{"formula": "Ca7UP2", "sg": "#166", "xc": "r²SCAN", "theoretical electronic band gap [eV]": 0.00}
{"formula": "WNb3", "sg": "#123", "xc": "GGA-PBEsol", "D(E) averaged from about 0.2 eV below to about 0.2 eV above E_F [states/eV per atom]": 1.015, "average band velocity magnitude at E_F [10⁵ m/s]": 5.703, "shear modulus (VRH average) [GPa]": 44.64, "E_VRH [GPa]": 125.1, "single-crystal elastic constant C11 [GPa]": 311.1, "single-crystal elastic constant C12 [GPa]": 167.5}
{"formula": "PaRu2In", "sg": "Fm-3m", "xc": "r²SCAN", "D_calc [g/cm3]": 12.37, "cohesive energy (E_coh) [eV/atom]": 5.77, "total density of states (TDOS) at E_F [per eV per atom]": 0.33}
{"formula": "Ag2InGa", "sg": "#123", "case": "on the lattice of Ag2InSn", "xc": "r2SCAN+rVV10+SOC", "D(E) averaged from about 0.2 eV below to about 0.2 eV above E_F [states/eV per atom]": 0.341, "average band velocity magnitude at E_F [10⁵ m/s]": 11.71}
{"formula": "ZrPtGe", "sg": "F-43m", "case": "at 12 GPa", "xc": "GGA-PBEsol", "theoretical electronic band gap [eV]": 1.36}
{"formula": "Fe3RuSi4", "sg": "#229", "xc": "r²SCAN", "formation energy from the elements [eV/atom]": -0.30}
{"formula": "NaCu3TiSe4", "sg": "#215", "xc": "the Wannier-Mott model (on r2SCAN's masses and permittivity)", "Wannier exciton Bohr radius a_X [angstrom]": 5.1, "excitonic binding energy E_B from the Mott–Wannier model [eV]": 0.229}
{"formula": "TaAl", "sg": "#123", "xc": "r²SCAN", "D(E) averaged from about 0.2 eV below to about 0.2 eV above E_F [states/eV per atom]": 0.371, "average band velocity magnitude at E_F [10⁵ m/s]": 6.412, "unscreened plasma energy averaged over polarisation directions [eV]": 5.668, "ab-plane unscreened plasma frequency [eV]": 5.029, "unscreened plasma frequency along c [eV]": 6.766, "⟨ρλ⟩ (orientational average) [10⁻¹⁶ Ω m²]": 11.93}